LaMn3Ti4O12 (Im-3) by r2SCAN+U => energy above hull 31 meV/atom, states at Fermi level 0.14 per eV per atom, unenhanced Sommerfeld coefficient 6.8 mJ/(mol K²), density 5.22 g/cm³
CsCu2PtCl8 (R-3) by r2SCAN+rVV10 => energy above hull 86 meV/atom, cohesive energy 3.13 eV/atom, states at Fermi level 0.50 per eV per atom, unenhanced Sommerfeld coefficient 14.2 mJ/(mol K²), density 4.17 g/cm³, formation energy with spin-orbit coupling -0.994 eV/atom
Co3CuAu4In4 (P2/m) by PBEsol+DMFT => electronic heat capacity coefficient γ 54.11 mJ/(mol K²)
Na2Cd3Br8 (C2/m) by r2SCAN+rVV10 => vibrational entropy (50 K) 117 J/(mol K), vibrational entropy (100 K) 269 J/(mol K), vibrational entropy (200 K) 469 J/(mol K), vibrational entropy (298 K) 593 J/(mol K), vibrational entropy (600 K) 816 J/(mol K), vibrational entropy (1000 K) 982 J/(mol K)
CaCu3O4 (Cmmm), -0.5% uniaxial deformation along [010] by PBEsol+DMFT => electronic heat capacity coefficient γ 25.104 mJ/(mol K²)
Ac4GaCl5 (Immm) by r2SCAN+rVV10 => energy above hull 114 meV/atom, cohesive energy 4.49 eV/atom, states at Fermi level 0.42 per eV per atom, unenhanced Sommerfeld coefficient 9.8 mJ/(mol K²), density 5.81 g/cm³, formation energy with spin-orbit coupling -1.982 eV/atom
Cs2LiScCl6 (R-3m) by r2SCAN+rVV10 => vibrational entropy (50 K) 61 J/(mol K), vibrational entropy (100 K) 155 J/(mol K), vibrational entropy (200 K) 293 J/(mol K), vibrational entropy (298 K) 385 J/(mol K), vibrational entropy (600 K) 554 J/(mol K), vibrational entropy (1000 K) 680 J/(mol K)
orthorhombic CoSe2 (010) surface, 8.6 Å thick film by PBEsol+DMFT => electronic heat capacity coefficient γ 12.525 mJ/(mol K²)
SrLa2Cu2 (P4/mbm) by DFT-r2SCAN => energy above hull 122 meV/atom, cohesive energy 3.50 eV/atom, states at Fermi level 0.98 per eV per atom, unenhanced Sommerfeld coefficient 11.55 mJ/(mol K²), density 5.71 g/cm³
TaOs3Be8 (P3m1) by DFT-r2SCAN => energy above hull 0.0 meV/atom, cohesive energy 5.62 eV/atom, states at Fermi level 0.22 per eV per atom, unenhanced Sommerfeld coefficient 6.2 mJ/(mol K²), density 11.46 g/cm³, formation energy with spin-orbit coupling -0.399 eV/atom
La5SnBi2 (Pbam) by r2SCAN+rVV10 => energy above hull 45 meV/atom, cohesive energy 4.63 eV/atom, states at Fermi level 0.94 per eV per atom, unenhanced Sommerfeld coefficient 17.68 mJ/(mol K²), density 7.42 g/cm³, formation energy with spin-orbit coupling -0.907 eV/atom
ZrPd6Pt2 (C2/m) by DFT-r2SCAN => energy above hull 31 meV/atom, cohesive energy 5.08 eV/atom, states at Fermi level 0.92 per eV per atom, unenhanced Sommerfeld coefficient 19.53 mJ/(mol K²), density 13.29 g/cm³, formation energy with spin-orbit coupling -0.443 eV/atom